## SrSbPO6 (P312)
AM05 results
unit cell volume: 115.6 Å³
number of formula units Z: 1

## TeO2 (P212121)
rev-vdW-DF2 results
unit cell volume: 180.2 Å³
number of formula units Z: 4

## ThCr2Si2-type LaNi2As2
r2SCAN meta-GGA results
unit cell volume (10 atoms): 173.3 Å³
volume per atom: 17.33 Å³

## BaPdGe2 (R-3m)
r2SCAN meta-GGA results
unit cell volume (hexagonal axes): 287.0 Å³
number of atoms in the cell: 12
volume per atom: 23.91 Å³

## YNbO4 (P21/c)
MACE-MPA-0 (machine-learned potential) results
unit cell volume: 163.5 Å³
number of atoms in the cell: 12

## ordered Hf0.5Zr0.5N (P321)
PET-OMat-S (machine-learned potential) results
unit cell volume: 155.9 Å³
number of atoms in the cell: 12
volume per atom: 12.99 Å³

## FrCsKLaI6 (F-43m)
HSE06 hybrid DFT results
unit cell volume (40 atoms): 2218 Å³

## TaMo3Se6Te2 (Cm)
rVV10 results
unit cell volume: 552.8 Å³
number of formula units Z: 2
volume per atom: 23.03 Å³

## TiNiCd (P-62m)
r2SCAN meta-GGA results
unit cell volume: 138.2 Å³
number of formula units Z: 3
volume per atom: 15.36 Å³

## NbCr3CN3 (P3m1)
DFT (PBEsol) results
unit cell volume: 69.58 Å³
number of formula units Z: 1

## Cs6TlAs3 (P21/m)
r²SCAN+rVV10 results
unit cell volume: 788.4 Å³
number of formula units Z: 2
volume per atom: 39.42 Å³

## Re3S4Cl (P-1)
PBE+D3(BJ) results
unit cell volume (16 atoms): 320.2 Å³
volume per atom: 20.01 Å³

## CdZn2Se3 (P3m1)
PET-OMAD-S (machine-learned potential) results
unit cell volume (6 atoms): 145.3 Å³

## ZrTi2VC2N2 (P2/m)
MACE-MPA-0 (machine-learned potential) results
unit cell volume: 165.5 Å³
number of atoms in the cell: 16
volume per atom: 10.34 Å³

## Cd5Zn(OH)S5Cl (Pm)
HSE06+D3 results
unit cell volume (28 atoms): 602.0 Å³

## CTe2 (P-3m1)
r²SCAN+rVV10 results
unit cell volume: 63.16 Å³
number of formula units Z: 1
volume per atom: 21.05 Å³

## Sr2HgO3 (R-3m)
MACE-MPA-0 (machine-learned potential) results
unit cell volume (hexagonal axes, 18 atoms): 354.3 Å³
volume per atom: 19.68 Å³

## MgFeB4 (P6/mmm)
SevenNet-l3i5 (machine-learned potential) results
unit cell volume: 48.83 Å³
number of atoms in the cell: 6

## Hf3SiO8 (C2/m)
PET-OMat-S (machine-learned potential) results
unit cell volume (24 atoms): 274.1 Å³
volume per atom: 11.42 Å³

## AsSeCl (R3m)
vdW-DF results
unit cell volume (hexagonal axes): 251.4 Å³
number of atoms in the cell: 9

## Ag8GaAl7S16 (I-4)
r2SCAN meta-GGA results
unit cell volume (64 atoms): 1359 Å³
volume per atom: 21.23 Å³

## skutterudite Co2Ge3S3
r2SCAN meta-GGA results
unit cell volume (hexagonal axes): 1537 Å³
number of formula units Z: 12

## Cs2SnP2 (Ibam)
DFT-LDA results
unit cell volume (20 atoms): 691.4 Å³

## Sn2SiTe6 (Cm)
r²SCAN+rVV10 results
unit cell volume (Z = 12): 3453 Å³
volume per atom: 31.97 Å³

## L10 VPt
r2SCAN meta-GGA results
unit cell volume: 28.40 Å³
number of formula units Z: 1

## Np2Cl8F (P-1)
r²SCAN+rVV10 results
unit cell volume (Z = 1): 313.1 Å³

## CaPbGeO4 (Fdd2)
DFT-LDA results
unit cell volume: 795.7 Å³
number of formula units Z: 8
volume per atom: 14.21 Å³

## Mn2Si (Cmcm)
r2SCAN meta-GGA results
unit cell volume: 1227 Å³
number of atoms in the cell: 96

## Pb3Sn2S2Se3 (R3m)
DFT (PBEsol) results
unit cell volume (hexagonal axes, 30 atoms): 792.5 Å³
volume per atom: 26.42 Å³

## TaSiC2 (P3m1)
PET-OMAD-S (machine-learned potential) results
unit cell volume: 146.1 Å³
number of atoms in the cell: 12

## Ag2Cu3O6 (P-1)
HSE06 hybrid DFT results
unit cell volume: 137.6 Å³
number of atoms in the cell: 11
volume per atom: 12.51 Å³

## Sc3Ru2Fe (P4/mmm)
MACE-MPA-0 (machine-learned potential) results
unit cell volume (Z = 1): 98.68 Å³